Simulation summary

cubic NaAsF6 (Fm-3m, cubic); r²SCAN; conventional cell volume (32 atoms) 513.9 Å³
tetragonal NiAl4Ga (P4/mmm, tetragonal); LAK; conventional cell volume 100.4 Å³; number of formula units Z 1
KAlO2 (Pbca); LDA; conventional cell volume 866.7 Å³; number of atoms in the cell 64
cubic Ba4CeZr3O12 (Im-3m, cubic); r²SCAN; conventional cell volume 620.8 Å³; number of formula units Z 2; volume per atom 15.52 Å³
orthorhombic HfZr2Rh6Ga3 (Immm, orthorhombic); r²SCAN; conventional cell volume 370.5 Å³; number of formula units Z 2
PdTa2S5Se (Cm); PBE+D3(BJ); conventional cell volume (18 atoms) 343.6 Å³
tetragonal YTaGe (I4/mmm, tetragonal); r²SCAN; conventional cell volume (12 atoms) 253.3 Å³; volume per atom 21.11 Å³
RhPt3 (Pm-3m); GGA-PBEsol; conventional cell volume (4 atoms) 58.59 Å³
cubic Ba8Y3Pt4O18 (Pm-3m, cubic); r²SCAN; conventional cell volume (33 atoms) 591.0 Å³; volume per atom 17.91 Å³
tetragonal Ca3Fe2O6 (I4/mmm, tetragonal); LDA; conventional cell volume 243.1 Å³; number of formula units Z 2; volume per atom 11.05 Å³
rhombohedral Nd6IrO12 (R-3, rhombohedral); SevenNet-0 (machine-learned potential); conventional cell volume (hexagonal axes, 57 atoms) 881.9 Å³
monoclinic CsRb3Te4 (Pm, monoclinic); GGA-PBEsol; conventional cell volume 313.5 Å³; number of formula units Z 1; volume per atom 39.19 Å³
orthorhombic Ca2ScSe3 (Immm, orthorhombic); LDA; conventional cell volume 267.9 Å³; number of atoms in the cell 12; volume per atom 22.33 Å³
orthorhombic Ca2Zn3 (Immm, orthorhombic); r²SCAN; conventional cell volume 224.0 Å³; number of formula units Z 2
tetragonal WO3 (P4/nmm, tetragonal); GGA-PBE; conventional cell volume 114.7 Å³; number of atoms in the cell 8; volume per atom 14.34 Å³
trigonal SrBeBiH (P3m1, trigonal); r2SCAN+rVV10; conventional cell volume 79.64 Å³; number of formula units Z 1